Calculated properties

r²SCAN+rVV10 gives AlWO4 (space group C2/m) a magnetic moment per atom of 0.00 μB/atom.